Computed values

CaLaPt2As2 in P-3m1 by DFT (r2SCAN) -> ε′(633 nm) -0.37, imaginary part of the relative permittivity at 633 nm 8.8
Zr6CoAs2 in P-62m by DFT (r2SCAN) -> volume per atom 19.4 Å³/atom
Zr2Ru5AlB2 in P4/mbm by DFT (r2SCAN) -> electron occupation of the 4d subshell per zirconium atom 2.8, centre of gravity of the occupied Zr 4d states with respect to the Fermi energy -2.62 eV, electron occupation of the 4d subshell per ruthenium atom 7.3, centre of gravity of the occupied Ru 4d states with respect to the Fermi energy -2.48 eV, electron occupation of the 3p subshell per aluminum atom 2.2, centre of gravity of the occupied Al 3p states with respect to the Fermi energy -3.01 eV
Cs3Rb2CuSb2 in R-3m, +1.5% shear strain between [0001] and [11-20] by hybrid DFT (HSE06) -> computed smallest direct gap 1.884 eV
luberoite (Pt5Se4), (100)-oriented surface, top layer Se, then Pt by DFT (r2SCAN) -> work function φ 5.60 eV
Sr2IrO3 in Immm by hybrid DFT (HSE06) -> formation enthalpy -1.99 eV per atom
Y2Sc3Rh2 in C2/m by DFT (r2SCAN) -> partial DOS of Y 4d states at EF per eV and Y atom 1.13, partial DOS of Sc 3d states at EF per eV and Sc atom 0.97, partial DOS of Rh 4d states at EF per eV and Rh atom 0.21
Ca4YAu5 in P4/mmm by DFT (r2SCAN) -> partial DOS of Ca 3d states at EF per eV and Ca atom 0.64, partial DOS of Y 4d states at EF per eV and Y atom 0.82, partial DOS of Au 5d states at EF per eV and Au atom 0.060
BaAl3Sn in I4mm by DFT (r2SCAN) -> computed energy band gap 0.00 eV
TaPtCu in P-6m2 by DFT (r2SCAN) -> Cu NQCC (absolute value) 34.8 MHz, highest-frequency Cu NQR line 17.4 MHz
Hf4VSSe9 in P3m1, fixed Hf4ZrSSe9 cell by HSE06+D3(BJ) -> magnetic moment per atom 0.08 μB/atom
Ba2Pd2SeS3 in C2 by MACE-MPA-0+D3(BJ) (machine-learned potential) -> polycrystalline shear modulus in the Voigt-Reuss-Hill approximation 17.37 GPa, Young's modulus (Voigt–Reuss–Hill average) 46.24 GPa, highest phonon frequency at q = 0 for the cell used in the calculation 323.0 cm⁻¹, energy relative to the ordered Pm structure -0.765 meV atom⁻¹, VRH Poisson's ratio 0.331, speed of sound (longitudinal, polycrystalline) 3.564 km/s
CsAg2NbCl8 in P-1 by hybrid DFT (HSE06) -> computed direct band gap 1.04 eV, computed band gap with SOC 1.03 eV
NaAsTe2 (10-14) in R-3m by r2SCAN+rVV10 -> surface ionization potential 4.83 eV
K2SmTmTe4 in P2/m by hybrid DFT (HSE06) (remark: 4f levels left out) -> computed direct band gap 1.88 eV, computed band gap with SOC 1.57 eV, computed direct gap Eg,dir with spin-orbit coupling included 1.58 eV
Mn3Te4 in R-3m by rVV10 -> magnetic moment per atom 1.77 μB/atom